First-principles data

Calculations on triclinic Na4HfO4 (space group P-1) with r2SCAN yield a cohesive energy with spin-orbit coupling of 4.72 eV/atom.
With r2SCAN+rVV10, we obtain for rhombohedral Na2OsCl6 (space group R-3) a cohesive energy with spin-orbit coupling of 3.36 eV/atom.